fcc calcium in Fm3̄m, pressurized to 0.5 GPa by optB88-vdW -> density of states within about 0.2 eV of the Fermi level 1.203 states/eV per atom, mean Fermi velocity 3.212 10⁵ m/s, Drude plasma energy (mean over directions) 3.642 eV, resistivity times mean free path, ρλ (mean over directions) 12.38 10⁻¹⁶ Ω m²
TaSiC2 in P3m1 by rev-vdW-DF2 -> density of states within about 0.2 eV of the Fermi level 0.288 states/eV per atom
alpha-diplatinum silicide, +2.25% [100] uniaxial strain by GGA-PBE -> density of states within about 0.2 eV of the Fermi level 0.271 states/eV per atom, mean Fermi velocity 9.842 10⁵ m/s, energy relative to the unstrained cell 3.832 meV/atom, uniaxial stress, positive in tension 3.330 GPa
fluorite-type nickel disilicide, +2.4% strain along [001], no Poisson relaxation by LAK -> density of states within about 0.2 eV of the Fermi level 0.275 states/eV per atom, mean Fermi velocity 6.754 10⁵ m/s, energy relative to the unstrained cell 5.022 meV/atom, uniaxial stress, positive in tension 4.329 GPa
NaCl-type tin arsenide by PBEsol+SOC -> density of states within about 0.2 eV of the Fermi level 0.311 states/eV per atom, mean Fermi velocity 14.98 10⁵ m/s
AgRu₃ in P4/mmm by GGA-PBEsol -> density of states within about 0.2 eV of the Fermi level 1.267 states/eV per atom, mean Fermi velocity 3.703 10⁵ m/s, shear modulus (Hill average) 116.2 GPa, Young's modulus (Hill average) 301.6 GPa, elastic constant C11 455.5 GPa, elastic constant C12 127.6 GPa
kotulskite (palladium monotelluride) in P6₃/mmc, (0001)-plane biaxial strain: +1.5% by GGA-PBE -> density of states within about 0.2 eV of the Fermi level 0.507 states/eV per atom, mean Fermi velocity 6.000 10⁵ m/s
IrRu in P6̄m2, (112̄0)-oriented surface, d_slab = 8.2 Å by GGA-PBE -> density of states within about 0.2 eV of the Fermi level 1.587 states/eV per atom